First-principles data

According to DFT-PBE, Rb2BaVI6 (#14) has a total magnetic moment per formula unit of 0.00 μB.